Calculated properties

1. Ni2InSb (Pmn21): GGA-PBE cell volume (Z = 2) 137.0 Å³
2. PtBa6S5 (C2/m, monoclinic): PET-OMAD-S (machine-learned potential) cell volume 764.3 Å³, number of formula units Z 2, volume per atom 31.85 Å³
3. AlBaC (R-3m, rhombohedral): r2SCAN+rVV10 cell volume (hexagonal axes, Z = 6) 492.3 Å³
4. LaCuH6 (R-3m): r²SCAN cell volume (hexagonal axes, Z = 3) 222.5 Å³
5. Sr3Co2O5Br2 (I4/mmm): LDA cell volume 364.0 Å³, number of formula units Z 2
6. BiSrCs (P4/nmm, tetragonal): HSE cell volume 304.3 Å³, number of atoms in the cell 6
7. Zr2InScN4 (Cmmm, orthorhombic): optB88-vdW cell volume 195.1 Å³, number of formula units Z 2
8. SiNbAlC (P-3m1, trigonal): GGA-PBEsol cell volume (Z = 2) 107.4 Å³, volume per atom 13.42 Å³
9. Pb2STe (R-3m, rhombohedral): GGA-PBE cell volume (hexagonal axes) 377.7 Å³, number of formula units Z 3
10. Ga4CuAg (P4/mmm, tetragonal): MACE-MPA-0 (machine-learned potential) cell volume (Z = 1) 110.2 Å³, volume per atom 18.37 Å³
11. MgCdTe2 (P3m1, trigonal): SevenNet-l3i5 (machine-learned potential) cell volume 142.1 Å³, number of formula units Z 1
12. Ga7N3As4 (R3): r²SCAN cell volume (hexagonal axes) 713.5 Å³, number of formula units Z 3
13. CrTeSe (P3m1, trigonal): r2SCAN+rVV10 cell volume (Z = 1) 69.90 Å³
14. Bi2PbBa5 (Cmcm, orthorhombic): r²SCAN cell volume (32 atoms) 1475 Å³
15. Ge2STe (P4/mmm, tetragonal): SevenNet-l3i5 (machine-learned potential) cell volume 95.83 Å³, number of formula units Z 1
16. SrBi2Se4 (R-3m): r2SCAN+rVV10 cell volume (hexagonal axes) 621.2 Å³, number of formula units Z 3